First-principles data

According to vdW-DF3-opt2, pyrite-type manganese ditelluride in Pa-3 has a volume of the unit cell (Z = 4) of 274.7 Å³. At the r2SCAN+rVV10 level, orthorhombic ZnSnSe2 in Pmmn shows a volume of the unit cell (Z = 2) of 208.5 Å³. At the r2SCAN level, cubic Mg3Sb2P4 in P-43m shows a volume of the unit cell of 229.9 Å³ and a number of atoms in the cell of 9. At the revPBE+D3 level, CsCl-type RhSc shows a volume of the unit cell of 31.84 Å³ and a number of atoms in the cell of 2. At the r2SCAN+U level, tetragonal Ti4BaO6 in P4/mmm shows a volume of the unit cell of 134.2 Å³ and a number of atoms in the cell of 11. According to r2SCAN, 2H-NbLiSe2 has a volume of the unit cell (8 atoms) of 145.8 Å³ and a volume per atom of 18.22 Å³. According to PBE, tetragonal IrCaSi3 in I4mm has a volume of the unit cell (Z = 2) of 176.9 Å³. According to r2SCAN+U, monoclinic PaCoPbO5 in C2/c has a volume of the unit cell of 507.2 Å³ and a number of formula units Z of 4. According to r2SCAN+D3(BJ), rhombohedral Al3PdTi2 in R-3m has a volume of the unit cell (hexagonal axes) of 278.6 Å³ and a number of atoms in the cell of 18. According to r2SCAN, hexagonal AuGdSi in P63/mmc has a volume of the unit cell of 127.3 Å³ and a number of atoms in the cell of 6. At the HSE06 level, CuO in P42/m shows a volume of the unit cell (16 atoms) of 161.1 Å³. At the PBEsol level, tetragonal Ga2CaSiN4 in I-42m shows a volume of the unit cell of 186.3 Å³ and a number of atoms in the cell of 16. At the PBEsol level, AgYOS in Pmm2 shows a volume of the unit cell of 71.47 Å³, a number of atoms in the cell of 4 and a volume per atom of 17.87 Å³. At the r2SCAN level, Sc3TlC in Pm-3m shows a volume of the unit cell (5 atoms) of 93.35 Å³. At the r2SCAN+rVV10 level, orthorhombic KI3 (potassium triiodide) in Cmcm shows a volume of the unit cell of 695.0 Å³ and a number of atoms in the cell of 16. At the LDA level, La2GaGe in Fm-3m shows a volume of the unit cell of 395.1 Å³ and a number of atoms in the cell of 16. According to r2SCAN, hexagonal Au3Ta in P-6m2 has a volume of the unit cell (4 atoms) of 70.56 Å³. At the SevenNet-0 (machine-learned potential) level, tetragonal La2HoO4Cl in P4/mmm shows a volume of the unit cell of 150.2 Å³, a number of atoms in the cell of 8 and a volume per atom of 18.77 Å³. According to LDA, B1 silicon carbide has a volume of the unit cell of 64.97 Å³ and a number of atoms in the cell of 8. According to SevenNet-0 (machine-learned potential), rhombohedral NbTaLi2O6 in R3 has a volume of the unit cell (hexagonal axes) of 329.7 Å³ and a number of formula units Z of 3. According to r2SCAN+rVV10, tetragonal GdCeO2I2 in P4mm has a volume of the unit cell (Z = 1) of 149.3 Å³ and a volume per atom of 24.88 Å³. At the LDA level, trigonal ordered WS1.5Se0.5 in P3m1 shows a volume of the unit cell (6 atoms) of 105.8 Å³. According to EAM (force field), Fe3Pt2Pd in P4/mmm has a volume of the unit cell (Z = 1) of 77.92 Å³ and a volume per atom of 12.99 Å³. According to r2SCAN+rVV10, Bi3AsS3 in P21/m has a volume of the unit cell (Z = 2) of 379.3 Å³. At the HSE06 level, cubic Zn(NO3)2 (zinc nitrate) in Pa-3 shows a volume of the unit cell (Z = 4) of 430.9 Å³. According to PBE, orthorhombic CoMnB3 in Cmcm has a volume of the unit cell of 153.0 Å³ and a number of atoms in the cell of 20. At the LDA level, hexagonal Nb2GaC (niobium gallium carbide) in P63/mmc shows a volume of the unit cell (8 atoms) of 110.5 Å³. According to rev-vdW-DF2, hexagonal Ge2Te3 in P63/mmc has a volume of the unit cell (10 atoms) of 280.8 Å³ and a volume per atom of 28.08 Å³. According to r2SCAN+D4, CuHgAlCl6 in C2 has a volume of the unit cell of 458.6 Å³, a number of atoms in the cell of 18 and a volume per atom of 25.48 Å³. At the r2SCAN+rVV10 level, RbSrBi in P-62m shows a volume of the unit cell of 384.2 Å³, a number of formula units Z of 3 and a volume per atom of 42.69 Å³. According to r2SCAN+rVV10, monoclinic RuRb2Br4F2 in C2/m has a volume of the unit cell of 497.9 Å³ and a number of atoms in the cell of 18. According to r2SCAN, rhombohedral Sn2Ge2SSe3 in R3m has a volume of the unit cell (hexagonal axes, 24 atoms) of 609.3 Å³.